Simulation summary

compound  space group  theory  result
HgZnS2  R3m  r2SCANh  unit cell volume (hexagonal axes) 270.6 Å³; number of formula units Z 3; volume per atom 22.55 Å³
HfWN2  P-6m2  r²SCAN  unit cell volume (4 atoms) 43.80 Å³
SrAl2S4  Fddd  HSE06  unit cell volume (Z = 32) 5268 Å³
Fe2Rh3Ge  P-3m1  LDA  unit cell volume (Z = 2) 153.2 Å³; volume per atom 12.77 Å³